Computed values

Measurements on Pd3Te2 (Rh3Te2 type, Cmcm) find a density of 9.87 g/cm³ (X-ray density, X-ray diffraction). We ran r2SCAN on Pd3Te2 in Ibam and found that its energy above hull is 60 meV/atom, its cohesive energy is 3.71 eV/atom, its states at Fermi level is 0.59 per eV per atom, its unenhanced Sommerfeld coefficient is 6.95 mJ/(mol K²), its density is 9.53 g/cm³ and its formation energy with spin-orbit coupling is -0.325 eV/atom.
We ran r2SCAN on YPtAl₂ in Pnma and found that its energy above hull is 34 meV/atom, its cohesive energy is 5.29 eV/atom, its states at Fermi level is 0.26 per eV per atom, its unenhanced Sommerfeld coefficient is 2.48 mJ/(mol K²), its density is 7.39 g/cm³ and its formation energy with spin-orbit coupling is -1.042 eV/atom.
When Hf₂Ru₅AlB₂ in P4/mbm is calculated with r2SCAN, the energy above hull is 0.0 meV/atom, the cohesive energy is 6.77 eV/atom, the states at Fermi level is 0.55 per eV per atom, the unenhanced Sommerfeld coefficient is 13.0 mJ/(mol K²), the density is 11.49 g/cm³ and the formation energy with spin-orbit coupling is -0.753 eV/atom.
We ran r2SCAN on Mg₃Ag₄Ge in I4/mmm and found that its energy above hull is 101 meV/atom, its cohesive energy is 2.66 eV/atom, its states at Fermi level is 0.22 per eV per atom, its unenhanced Sommerfeld coefficient is 4.24 mJ/(mol K²) and its density is 6.74 g/cm³.
When VSeTe in P3m1 is calculated with PBEsol+DMFT, the electronic heat capacity coefficient γ is 19.023 mJ/(mol K²).
When Sc₂P₃N₇ in P-42₁m is calculated with r2SCAN, the vibrational entropy (50 K) is 4 J/(mol K), the vibrational entropy (100 K) is 23 J/(mol K), the vibrational entropy (200 K) is 83 J/(mol K), the vibrational entropy (298 K) is 143 J/(mol K), the vibrational entropy (600 K) is 294 J/(mol K) and the vibrational entropy (1000 K) is 431 J/(mol K).
We ran PBEsol+DMFT on MgTiZn₂ in Fm-3m and found that its electronic heat capacity coefficient γ is 5.620 mJ/(mol K²).
We ran r2SCAN on La₃ONSe₂ in C2/m and found that its isochoric heat capacity (50 K) is 54.6 J/(mol K), its isochoric heat capacity (100 K) is 105.0 J/(mol K), its isochoric heat capacity (200 K) is 144.2 J/(mol K), its isochoric heat capacity (298 K) is 158.9 J/(mol K), its isochoric heat capacity (600 K) is 170.1 J/(mol K) and its isochoric heat capacity (1000 K) is 172.9 J/(mol K).
We ran r2SCAN on Ba₂LaRh₉ in R-3m and found that its cohesive energy is 4.98 eV/atom, its states at Fermi level is 0.92 per eV per atom, its unenhanced Sommerfeld coefficient is 25.9 mJ/(mol K²) and its density is 9.82 g/cm³.
When Ca₂MgCu₃Ga₄ in P-4m2 is calculated with r2SCAN, the energy above hull is 83 meV/atom, the cohesive energy is 3.21 eV/atom, the states at Fermi level is 0.42 per eV per atom, the unenhanced Sommerfeld coefficient is 10.0 mJ/(mol K²) and the density is 5.17 g/cm³.
We ran r2SCAN on BaSn₂ in P-3m1 and found that its energy above hull is 0.0 meV/atom, its cohesive energy is 3.55 eV/atom, its states at Fermi level is 0.04 per eV per atom, its unenhanced Sommerfeld coefficient is 0.24 mJ/(mol K²), its density is 5.77 g/cm³ and its formation energy with spin-orbit coupling is -0.699 eV/atom.
When Cu6AuGe2 in Immm is calculated with r2SCAN, the energy above hull is 116 meV/atom, the cohesive energy is 3.74 eV/atom, the states at Fermi level is 0.25 per eV per atom, the unenhanced Sommerfeld coefficient is 5.22 mJ/(mol K²), the density is 9.97 g/cm³ and the formation energy with spin-orbit coupling is 0.093 eV/atom.
We ran r2SCAN on Sc₅Co₄Ga in P4/mmm and found that its energy above hull is 5 meV/atom, its cohesive energy is 4.58 eV/atom, its states at Fermi level is 0.37 per eV per atom, its unenhanced Sommerfeld coefficient is 8.6 mJ/(mol K²) and its density is 5.43 g/cm³.
As measured, Ni3ZnGa3 (Ia-3d) has a density of 8.01 g/cm³ (Ga4Ni3 type, X-ray diffraction). We ran r2SCAN on Ni₃ZnGa₃ in Ia-3d and found that its energy above hull is 0.0 meV/atom, its cohesive energy is 3.81 eV/atom, its states at Fermi level is 0.33 per eV per atom, its unenhanced Sommerfeld coefficient is 5.46 mJ/(mol K²) and its density is 8.25 g/cm³.
When AgNiIrF₆ in P-31c is calculated with r2SCAN+U, the vibrational entropy (50 K) is 30.6 J/(mol K), the vibrational entropy (100 K) is 80.1 J/(mol K), the vibrational entropy (200 K) is 170.1 J/(mol K), the vibrational entropy (298 K) is 241.2 J/(mol K), the vibrational entropy (600 K) is 383.4 J/(mol K) and the vibrational entropy (1000 K) is 495.0 J/(mol K).
When ScHf₃Zr₃ in P6₃/m is calculated with r2SCAN, the energy above hull is 12 meV/atom, the cohesive energy is 5.75 eV/atom, the states at Fermi level is 0.62 per eV per atom, the unenhanced Sommerfeld coefficient is 10.29 mJ/(mol K²), the density is 8.79 g/cm³ and the formation energy with spin-orbit coupling is -0.011 eV/atom.
We ran r2SCAN on CaMg2P2 in P-3m1 and found that its lowest optical phonon at the zone centre (negative if imaginary) is 169.2 cm⁻¹, its mean linear thermal expansion coefficient at 300 K is 11.84 10⁻⁶/K, its thermal expansion coefficient across the c axis at 300 K is 10.05 10⁻⁶/K, its thermal expansion coefficient along the c axis at 300 K is 15.41 10⁻⁶/K, its mean Grüneisen parameter at 300 K is 1.275 and its heat capacity at constant pressure at 300 K is 112.70 J/(mol K).
We ran r2SCAN on Ti₂GaAl₆ in C2/m and found that its energy above hull is 94 meV/atom, its cohesive energy is 4.05 eV/atom, its states at Fermi level is 0.34 per eV per atom, its unenhanced Sommerfeld coefficient is 7.29 mJ/(mol K²) and its density is 3.81 g/cm³.
When Ti₄TaPt₅ in P4/mmm is calculated with r2SCAN, the energy above hull is 14 meV/atom, the cohesive energy is 6.44 eV/atom, the states at Fermi level is 0.56 per eV per atom, the unenhanced Sommerfeld coefficient is 13.2 mJ/(mol K²), the density is 14.42 g/cm³ and the formation energy with spin-orbit coupling is -0.922 eV/atom.
When Nb₃Pd₂Cu in P4/mmm is calculated with r2SCAN, the energy above hull is 62 meV/atom, the cohesive energy is 5.41 eV/atom, the states at Fermi level is 0.66 per eV per atom, the unenhanced Sommerfeld coefficient is 9.30 mJ/(mol K²) and the density is 9.82 g/cm³.
We ran r2SCAN on La₂RuPdN in P4/mmm and found that its energy above hull is 92 meV/atom, its cohesive energy is 5.47 eV/atom, its states at Fermi level is 0.38 per eV per atom, its unenhanced Sommerfeld coefficient is 4.50 mJ/(mol K²) and its density is 7.95 g/cm³.
We ran r2SCAN+rVV10 on IrPtBi₆ in C2/m and found that its energy above hull is 37 meV/atom, its cohesive energy is 3.72 eV/atom, its states at Fermi level is 0.57 per eV per atom, its unenhanced Sommerfeld coefficient is 10.72 mJ/(mol K²), its density is 11.69 g/cm³ and its formation energy with spin-orbit coupling is -0.018 eV/atom.
We ran r2SCAN on SrPbGeO₄ in P2₁2₁2₁ and found that its isochoric heat capacity (50 K) is 37.8 J/(mol K), its isochoric heat capacity (100 K) is 77.7 J/(mol K), its isochoric heat capacity (200 K) is 120.4 J/(mol K), its isochoric heat capacity (298 K) is 140.7 J/(mol K), its isochoric heat capacity (600 K) is 163.8 J/(mol K) and its isochoric heat capacity (1000 K) is 170.1 J/(mol K).
When Pd₂Ag₅Au₄ in P2/m is calculated with r2SCAN, the energy above hull is 61 meV/atom, the cohesive energy is 3.34 eV/atom, the states at Fermi level is 0.29 per eV per atom, the unenhanced Sommerfeld coefficient is 7.6 mJ/(mol K²), the density is 13.42 g/cm³ and the formation energy with spin-orbit coupling is -0.049 eV/atom.
When Mo₂N in P4₂/mnm is calculated with PBEsol+DMFT, the electronic heat capacity coefficient γ is 6.627 mJ/(mol K²).
When LaNiIr₂ in R-3m is calculated with r2SCAN, the energy above hull is 10 meV/atom, the cohesive energy is 6.29 eV/atom, the states at Fermi level is 0.65 per eV per atom, the unenhanced Sommerfeld coefficient is 6.12 mJ/(mol K²), the density is 13.94 g/cm³ and the formation energy with spin-orbit coupling is -0.588 eV/atom.
We ran r2SCAN on BaIn₃Ga in I4mm and found that its energy above hull is 8 meV/atom, its cohesive energy is 2.92 eV/atom, its states at Fermi level is 0.19 per eV per atom, its unenhanced Sommerfeld coefficient is 2.25 mJ/(mol K²) and its density is 6.52 g/cm³.
We ran r2SCAN on VGe in Cmcm and found that its energy above hull is 95 meV/atom, its cohesive energy is 4.52 eV/atom, its states at Fermi level is 0.42 per eV per atom, its unenhanced Sommerfeld coefficient is 1.96 mJ/(mol K²) and its density is 6.95 g/cm³.
When La2YIr9 in R-3m is calculated with r2SCAN, the energy above hull is 36 meV/atom, the cohesive energy is 6.92 eV/atom, the states at Fermi level is 0.80 per eV per atom, the unenhanced Sommerfeld coefficient is 22.7 mJ/(mol K²), the density is 15.91 g/cm³ and the formation energy with spin-orbit coupling is -0.580 eV/atom.
When RuRhPd in P4/nmm is calculated with r2SCAN, the energy above hull is 43 meV/atom, the cohesive energy is 5.24 eV/atom, the states at Fermi level is 1.15 per eV per atom, the unenhanced Sommerfeld coefficient is 8.13 mJ/(mol K²) and the density is 12.24 g/cm³.
When ScCoAl₃ in Pnma is calculated with r2SCAN, the energy above hull is 73 meV/atom, the cohesive energy is 4.37 eV/atom, the states at Fermi level is 0.42 per eV per atom, the unenhanced Sommerfeld coefficient is 5.00 mJ/(mol K²) and the density is 3.81 g/cm³.
When HfNb₂Sn in P2₁/m is calculated with PBEsol+DMFT, the electronic heat capacity coefficient γ is 8.948 mJ/(mol K²).